DFT results

Cs2PbO3 (cesium lead oxide) [Cmcm] / r2SCAN+rVV10 / conventional cell volume: 529.9 Å³ / number of formula units Z: 4
Sc5Cu2Te (scandium copper telluride) [I4/mcm] / r2SCAN / volume of the unit cell: 654.7 Å³ / number of formula units Z: 4
intermetallic ZrAl2Mn3 [P4/mmm] / rMS-RPBEl / unit cell volume (6 atoms): 94.50 Å³
SrCaIr4Ge4 (strontium calcium iridium germanide) [Cmmm] / r2SCAN / cell volume: 368.9 Å³ / number of formula units Z: 2